[r²SCAN] B2 BeCo: unit-cell volume (Z = 1) = 17.04 Å³
[GGA-PBEsol] Mg4SSe3 in No. 6: conventional cell volume = 201.5 Å³, number of formula units Z = 1, volume per atom = 25.18 Å³
[r²SCAN+rVV10] Tl2YAcS4 in P2/m: cell volume = 226.6 Å³, number of atoms in the cell = 8
[LDA] YPo in Fm-3m: conventional cell volume (8 atoms) = 237.5 Å³
[rSCAN] PtK2C2 in No. 164: cell volume (Z = 1) = 118.1 Å³
[r²SCAN] Co4Nb3TiSi4 in No. 6: unit-cell volume (12 atoms) = 178.5 Å³, volume per atom = 14.88 Å³
[r²SCAN+rVV10] GaSO3Cl2F in No. 8: cell volume V = 317.1 Å³, number of formula units Z = 2
[SevenNet-l3i5 (machine-learned potential)] PtSr2TeO6 in No. 12: unit cell volume = 331.2 Å³, number of atoms in the cell = 20
[GGA-PBEsol] Rh6Hf2C in No. 225: unit cell volume = 498.6 Å³, number of formula units Z = 4, volume per atom = 13.85 Å³
[BEEF-vdW] TiVNiSi3 in Amm2: conventional cell volume (12 atoms) = 156.3 Å³, volume per atom = 13.03 Å³
[SevenNet-0 (machine-learned potential)] Ir7In in Fm-3m: volume of the unit cell (Z = 4) = 483.8 Å³, volume per atom = 15.12 Å³
[MACE-MPA-0 (machine-learned potential)] ordered CdS0.25Se0.75 in No. 8: volume of the conventional unit cell = 467.8 Å³, number of atoms in the cell = 16
[r²SCAN] AcO4N in No. 190: unit cell volume = 508.3 Å³, number of atoms in the cell = 36
[PET-OMAD-S (machine-learned potential)] CdHg4Se5 in I-4: conventional cell volume (20 atoms) = 573.7 Å³, volume per atom = 28.68 Å³
[r²SCAN+rVV10] Ga4Bi3As in I-42m: cell volume V = 464.0 Å³, number of atoms in the cell = 16
[LDA] CoCaB4 in No. 65: unit cell volume (Z = 4) = 213.1 Å³
[TPSS] chalcopyrite BeSiN2 in I-42d: unit cell volume = 134.8 Å³, number of formula units Z = 4, volume per atom = 8.424 Å³
[GGA-PBEsol] Al3Ni3MoNb in No. 25: volume of the unit cell = 105.9 Å³, number of formula units Z = 1, volume per atom = 13.24 Å³
[PET-OMat-S (machine-learned potential)] Cu2Ag3Co in No. 12: volume of the conventional unit cell = 177.1 Å³, number of atoms in the cell = 12, volume per atom = 14.75 Å³
[revTPSS] VTa2C3 in No. 164: conventional cell volume = 62.24 Å³, number of atoms in the cell = 6
[GGA-PBE] Cs5CuSe3 in P63/mmc: unit-cell volume (Z = 2) = 886.1 Å³
[r²SCAN] BiSn7Pd4 in No. 215: unit-cell volume (12 atoms) = 278.4 Å³
[r²SCAN+rVV10] Zr2MoSe3Te3 in No. 156: unit cell volume (9 atoms) = 234.6 Å³
[r²SCAN+D3(BJ)] Zn2SnSe4 in I-4: unit cell volume = 350.6 Å³, number of formula units Z = 2